GeTe2, (001) film, about 12 Å thick
functional: LDA
ionisation energy: 5.2 eV

Y-Mn-Al compound YMn3Al9 [C2/m, #12]
functional: PBEsol
a-axis length: 4.943 angstrom
lattice parameter b: 12.50 angstrom
unit cell dimension c: 6.689 angstrom
density ρ: 4.283 g/cm³
avg. NN distance rNN: 2.548 angstrom
lattice angle β of the conventional cell: 111.3 °

Sr4CoMn2O9 (strontium cobalt manganese oxide) [P1, #1]
functional: r2SCAN+U shifted to the HSE06 gap
optical absorption edge at 1 μm⁻¹ (direct transitions only): 3.76 eV
calculated blueshift of the absorption onset from the bandgap: 0.23 eV
optical absorption edge at 10 μm⁻¹ (direct transitions only): 4.42 eV
direct absorption coefficient at 589 nm: 0.00 per μm
ideal PCE at 0.5 μm absorber thickness (direct transitions only): 0.5 %

BaNi3FeO8 (barium nickel iron oxide) [C2/m, #12], temp. 600 K
functional: r2SCAN+U
κL,a: 7.3 W/(m K)
phonon thermal conductivity along b: 9.2 W/(m K)
lattice thermal conductivity κl in the c direction: 3.6 W/(m K)